Within r²SCAN+rVV10, LiZn2InTe4 in I-42m is found to have a conduction-band effective mass parallel to the ab plane of 0.17 m_e and an electron mass parallel to the c-axis of 0.20 m_e.
Within r²SCAN+rVV10, C12H12CuN4O4 in C2/c is found to have an electron mass 4° off the c-axis of 8.1 m_e and an effective mass of conduction electrons along a direction inclined 4° to the reciprocal lattice vector a* of 50 m_e.
Cs3RbK4Cl8 in R-3m was studied in r²SCAN+rVV10, where its conduction-band effective mass parallel to the ab plane equals 0.43 m_e and its electron mass parallel to the c-axis equals 0.46 m_e.
ordered Cs1.5Rb0.5TlH3 in P-3m1 was studied in r²SCAN+rVV10, where its conduction-band effective mass parallel to the ab plane equals 0.38 m_e and its electron mass parallel to the c-axis equals 0.42 m_e.
Rb2Cd3(SO4)3(OH)2·2H2O in Cmc21 was studied in r2SCAN, where its electron mass parallel to the c-axis equals 0.49 m_e, its electron effective mass along b equals 0.56 m_e and its m_e*[100] equals 0.72 m_e.
TlMnCl3 in Pnma was studied in r²SCAN+U+rVV10, where its electron effective mass along b equals 0.29 m_e, its m_e*[100] equals 0.63 m_e and its electron mass parallel to the c-axis equals 21 m_e.
Within r2SCAN, FrRh(SO4)2 in P-1 is found to have an electron effective mass at 3° from [1−10] of 2.2 m_e and an electron effective mass at 2° from [110] of 8.3 m_e.
NaPaCl5 in C2/c was studied in r²SCAN+rVV10, where its electron mass 5° off the c-axis equals 48 m_e.
Within r²SCAN+rVV10, ScIBr2 in C2/m is found to have an electron effective mass at 13° from [101] of 1.4 m_e, an electron effective mass along b of 1.6 m_e and an electron effective mass at 12° from [10−1] of 3.2 m_e.
Ba2SrGe12O27 in C2 was studied in r2SCAN, where its electron mass 4° off the c-axis equals 0.38 m_e and its m_e* perpendicular to that axis equals 0.40 m_e.
KPb2CeBr8 in P2/m was studied in r²SCAN+U, where its effective mass of electrons in the [101] direction equals 11 m_e and its electron effective mass at 3° from [10−1] equals 42 m_e.
Within r²SCAN+rVV10, Na2CaCeTe4 in P2/m is found to have an electron effective mass along b of 14 m_e.